ordered W0.75Mo0.25Se2 in P-6m2
functional: r2SCAN+rVV10
volume of the unit cell: 247.9 Å³
number of atoms in the cell: 12

C40 NbSi2 in P6222
functional: r²SCAN
volume of the unit cell: 131.0 Å³
number of formula units Z: 3

AcTeBr in P4/nmm
functional: r2SCAN+D4
volume of the unit cell: 197.6 Å³
number of formula units Z: 2

tripotassium antimonide (K3Sb) in P63/mmc
functional: PBEsol
volume of the unit cell: 335.4 Å³
number of formula units Z: 2

CuNiSb in P4/nmm
functional: HSE06
volume of the unit cell (6 atoms): 92.75 Å³
volume per atom: 15.46 Å³

MgSiPAs in Cc
functional: SevenNet-l3i5 (machine-learned potential)
volume of the unit cell (Z = 4): 362.1 Å³
volume per atom: 22.63 Å³

C13H10ClNO in P-1
functional: r2SCAN+rVV10
volume of the unit cell (52 atoms): 508.0 Å³

K2LuAuI6 in Fm-3m
functional: PET-OMat-S (machine-learned potential)
volume of the unit cell (40 atoms): 1717 Å³
volume per atom: 42.93 Å³

NaFeMoO5 in P3m1
functional: r2SCAN+U
volume of the unit cell: 438.4 Å³
number of formula units Z: 4
volume per atom: 13.70 Å³

yttrium trichloride (YCl3) in C2/m
functional: revPBE+D3
volume of the unit cell: 473.3 Å³
number of atoms in the cell: 16

CrNb2CN2 in Imm2
functional: PBEsol
volume of the unit cell (Z = 2): 120.3 Å³
volume per atom: 10.03 Å³

Be2Sn2P3Sb in P1
functional: HSE06
volume of the unit cell: 172.1 Å³
number of formula units Z: 1

Cu3IrIn8 in Pm-3m
functional: r2SCAN+SOC
volume of the unit cell (Z = 1): 251.5 Å³

W3Ru3AgAl in Pmm2
functional: PET-MAD-S 1.6 (machine-learned potential)
volume of the unit cell (8 atoms): 119.9 Å³
volume per atom: 14.99 Å³

auric chloride (AuCl3) in P21/c
functional: r2SCAN+D3(BJ)
volume of the unit cell (Z = 4): 414.8 Å³

WV2 in Fd-3m
functional: PET-MAD-S 1.6 (machine-learned potential)
volume of the unit cell: 335.6 Å³
number of formula units Z: 8
volume per atom: 13.98 Å³

diantimony trioxide (Sb2O3) in P-3m1
functional: PBE
volume of the unit cell (5 atoms): 72.70 Å³

B1 indium mononitride
functional: LDA
volume of the unit cell: 98.77 Å³
number of atoms in the cell: 8

ReB2-type tungsten diboride in P63/mmc
functional: r²SCAN
volume of the unit cell (6 atoms): 57.18 Å³
volume per atom: 9.530 Å³

Na3Sn2ClF6 in R-3c
functional: vdW-DF2
volume of the unit cell (hexagonal axes): 1329 Å³
number of atoms in the cell: 72
volume per atom: 18.46 Å³

ZnCd2S2Se in P3m1
functional: MACE-MPA-0 (machine-learned potential)
volume of the unit cell: 152.7 Å³
number of formula units Z: 1

TiRhCoNi in Pmmm
functional: r²SCAN
volume of the unit cell (Z = 1): 50.04 Å³

Sn2BiF in P3m1
functional: r2SCAN+rVV10
volume of the unit cell (Z = 2): 236.2 Å³
volume per atom: 29.53 Å³

Ti2Pd2GaBi in I-42d
functional: r2SCAN+D3(BJ)
volume of the unit cell (Z = 4): 453.1 Å³

Ni2BiSbP2 in P21
functional: PET-OMat-S (machine-learned potential)
volume of the unit cell: 210.4 Å³
number of formula units Z: 2

LiCuF4 in I41md
functional: r²SCAN
volume of the unit cell (Z = 4): 242.4 Å³

SnSi3 in P-3m1
functional: PBEsol
volume of the unit cell (8 atoms): 186.1 Å³

K2CuIn3Se6 in C2/c
functional: revPBE+D3
remark: it relaxed far from the starting structure
volume of the unit cell (96 atoms): 2717 Å³

BaAg2ZnSi in Imm2
functional: HISS
volume of the unit cell: 229.7 Å³
number of atoms in the cell: 10

Y2GeTe4 in C222
functional: r2SCAN+rVV10
volume of the unit cell: 1835 Å³
number of atoms in the cell: 56

MgAl in R-3m
functional: PBEsol
volume of the unit cell (hexagonal axes): 114.9 Å³
number of formula units Z: 3

ferroelectric LiTaO3 in R3c
functional: B3LYP
volume of the unit cell (hexagonal axes, Z = 6): 323.6 Å³